Computed values

We ran r²SCAN on Y2Rh4ZnGa3 [#115] and found that its E_form is -0.82 eV per atom.